Calculated properties

PET-OMat-S (machine-learned potential) predicts that MgCd2Zn3Te6 (Cm) has a wavenumber of the lowest-lying optical phonon at the Brillouin zone centre (negative if imaginary) of 31.98 cm⁻¹.

r2SCAN predicts that MgHf2Zr3 (P4/mmm) has an average volume of magnesium atoms by Bader partitioning of 11.7 Å³, an average volume of hafnium atoms by Bader partitioning of 23.7 Å³ and an average volume of zirconium atoms by Bader partitioning of 26.3 Å³.

LDA predicts that alpha-Ta2C (P-3m1) ((11-20)-plane biaxial strain: +0.8%) (remark: doubtful) has a Fermi-surface average of v_F of 3.853 10⁵ m/s.

r2SCAN+U+rVV10 gives Li2NiCl5 (Cmcm) an enthalpy of formation of -1.3 eV atom⁻¹.

DD-RSH-CAM predicts that an O vacancy in Ba(OH)Br (Pnma) (remark: further charges may be stable) has a (2+/0) defect level above the top of the valence band of 3.36 eV and a (2+/0) defect level below the bottom of the conduction band of 4.18 eV.

r2SCAN gives NaCdVO4 (Cmcm) an average volume of sodium atoms by Bader partitioning of 8.6 Å³, an average volume of cadmium atoms by Bader partitioning of 14.5 Å³, an average volume of vanadium atoms by Bader partitioning of 7.6 Å³ and an average volume of oxygen atoms by Bader partitioning of 15.7 Å³.

HSE06 + SOC gives conduction-band electrons in Tl2P2S6 (Immm) a Seebeck coefficient S at T = 900 K and doping concentration 1e+18 cm⁻³ of -729 μV/K, a Seebeck coefficient S at T = 900 K and doping concentration 1e+19 cm⁻³ of -531 μV/K, a Seebeck coefficient S at T = 900 K and doping concentration 1e+20 cm⁻³ of -333 μV/K and a Seebeck coefficient S at T = 900 K and doping concentration 1e+21 cm⁻³ of -140 μV/K.

r2SCAN+rVV10 and r2SCAN gives Ba2Ca2BiPO (I4mm) (remark: signs depend on the cell's orientation) a piezoelectric coefficient d15 of 1.1 pC/N, a piezoelectric coefficient d31 of -3.6 pC/N and a piezoelectric coefficient d33 of 7.6 pC/N.